Computed values

| Crystal | Space group | Functional | Remark | Result |
|---|---|---|---|---|
| yttrium aluminum carbide YAl2C2 | P63/mmc | DFT-r2SCAN | - | density 4.01 g/cm³; energy above competing phases 65 meV/atom; cohesive energy 5.70 eV/atom |
| a-ZrSi (atomic ratio Zr:Si = 69:31) | - | DFT-r2SCAN | a learned potential made the glass | density 5.889 g/cm³; mean coordination 12.023; mean bond length 3.071 Å; formation energy -0.514 eV/atom |
| BiSnSbTe4 | R3m | r²SCAN+rVV10 | - | density 6.845 g/cm³; mean distance to the nearest neighbour 3.079 Å; lattice constant a 4.376 Å; lattice constant c 42.12 Å; mean distance from the Bi site to its 6 nearest neighbours 3.159 Å |
| SrRh2B2 | Fddd | DFT-r2SCAN | - | density 6.94 g/cm³; energy above competing phases -38 meV/atom; cohesive energy 5.66 eV/atom; states at Fermi level 0.18 per eV per atom |
| tantalum vanadium germanide TaVGe2 | Cmcm | DFT-r2SCAN | - | density 9.91 g/cm³; energy above competing phases 222 meV/atom; cohesive energy 5.23 eV/atom; states at Fermi level 0.42 per eV per atom |
| amorphous 59SiO₂·15.6B₂O₃·25.4BaO | - | r²SCAN+rVV10 | a learned potential made the glass | density 3.181 g/cm³; Young's modulus 53.602 GPa; mean coordination of the cations 4.592; mean bond length 2.023 Å; formation energy -2.963 eV/atom |
| copper beryllium tin sulfide Cu2BeSnS4 | I-4 | DFT-r2SCAN | - | density 4.33 g/cm³; energy above competing phases 15 meV/atom; cohesive energy 3.95 eV/atom |
| Na4Ba4CaCd3Ga4Se16 | I-4 | DFT-r2SCAN | - | density 4.71 g/cm³; cohesive energy 3.55 eV/atom |